Calculated properties

At the HSE06 hybrid DFT level, hexagonal C2GaW3 in P6_3/mmc, #194 shows a formation energy of 0.19 eV/atom.